Calculated properties

| Crystal | Symmetry | Method | Hole mass (in the ab plane) [m_e] | Hole mass (along c) [m_e] |
|---|---|---|---|---|
| MgMn3Te4 | P-4m2 | r²SCAN+rVV10 | 3.6 | 3.2 |